## α-NbO₂
r2SCAN results
unit cell volume: 1129 Å³
number of formula units Z: 32
volume per atom: 11.76 Å³

## Ga₂BiN₃ (Imm2, #44)
PBEsol results
unit cell volume: 166.0 Å³
number of atoms in the cell: 12